rhombohedral TlAsSe2 (space group R3m, No. 160), on the lattice of TlAsTe2 / DFT (PBEsol) (remark: without LO-TO splitting) / highest zone-center phonon 180 cm-1
orthorhombic barium silver selenide (BaAg4Se3) (space group Cmcm, No. 63) / r2SCAN meta-GGA (remark: without LO-TO splitting) / highest zone-center phonon 184 cm-1
monoclinic SrTa2S5O (space group Cm, No. 8), +1% uniaxial strain along [001] / DFT (PBEsol) (remark: without LO-TO splitting) / highest zone-center phonon 553 cm-1
Zr3In (space group Pm-3m) / r2SCAN meta-GGA (remark: without LO-TO splitting) / highest zone-center phonon 181 cm-1